According to DFT-r2SCAN, MgVCrCuZnSn (C2/m) has an energy of formation of -0.09 eV/atom.

At the DFT-r2SCAN level, V₂Ru₃Ir₃ (Pm) shows a states at the Fermi level per eV per atom of its element (V 3d) of 1.35, a states at the Fermi level per eV per atom of its element (Ru 4d) of 0.76 and a states at the Fermi level per eV per atom of its element (Ir 5d) of 0.42.

According to DFT-r2SCAN, Sc₆C₃S (P2₁/m) has a states at the Fermi level of 0.33 per eV per atom.

At the DFT-r2SCAN level, CoRh₄Zn₂Sn (P4/mmm) shows an interband ε2 (0.5 eV) of 31, an interband ε2 (0.75 eV) of 31, an interband ε2 (1 eV) of 37, an interband ε2 (1.25 eV) of 32, an interband ε2 (1.5 eV) of 27 and an interband ε2 (2 eV) of 25.

At the DFT-r2SCAN level, Ti₂BiS (R3m) shows an absorption of a small sphere in water (400 to 700 nm) of 14 μm²/μm³ and an absorption of a small sphere in water (700 to 1350 nm) of 4.3 μm²/μm³.

At the r²SCAN with HSE06 band edges level, interstitial H in BaIn₂O₄ (P2₁/m) (growth conditions most conducive to defect formation) shows a formation energy with Fermi level at valence band top (charge +1) of -1.88 eV and a formation energy with Fermi level at valence band top (charge -1) of 5.12 eV.

At the DFT-r2SCAN level, Ba₄SrCa₅ (P4/mmm) shows a mean Bader basin volume (Ba) of 45.6 Å³, a mean Bader basin volume (Sr) of 34.0 Å³ and a mean Bader basin volume (Ca) of 63.9 Å³.

At the DFT-r2SCAN level, Sr5Ga2Al3Sn (P-6m2) shows a plasma frequency of 2.46 eV, a rms Fermi velocity of 4.29 ×10⁵ m/s, a resistivity times mean free path of 36.7 ×10⁻¹⁶ Ω m², a lowest plasma frequency of 2.20 eV, a highest plasma frequency of 2.57 eV and a resistivity times mean free path along best axis of 33.3 ×10⁻¹⁶ Ω m².

At the DFT-r2SCAN level, Sn-119 Mossbauer data on Y₂InSn₂ (P4/mbm) shows an isomer shift against CaSnO3 or SnO2 (Sn) of 1.95 mm/s, a quadrupole splitting (Sn) of 1.45 mm/s, a field gradient Vzz (Sn) of -17.4 ×10²¹ V/m² and a field gradient's asymmetry (Sn) of 0.12.

At the DFT-r2SCAN level, V₆MoIr (Amm2) shows a states at the Fermi level of 0.77 per eV per atom.

At the r²SCAN+D3(BJ) level, sodium niobate (NaNbO₃) (Pm3̄m) (at a pressure of 2 GPa) (remark: doubtful) shows a mean electron mass of 0.42 m_e.

At the DFT-r2SCAN level, KLiSeF₆ (P312) shows an energy above hull of 90 meV/atom, a cohesive energy of 3.50 eV/atom and a density of 2.87 g/cm³.